When TiMnB₃ in Cmcm is calculated with r2SCAN, the stiffness coefficient c11 is 433 GPa, the stiffness coefficient c12 is 83.4 GPa, the stiffness coefficient c13 is 114 GPa, the stiffness coefficient c22 is 580 GPa, the stiffness coefficient c23 is 79.4 GPa and the stiffness coefficient c33 is 614 GPa.
When the ScNi₂Ga/3C-SiC(100) interface is calculated with r2SCAN with HSE06 band edges (remark: this method failed its lab check), the n-type Schottky barrier is 0.75 eV and the p-type Schottky barrier is 1.47 eV.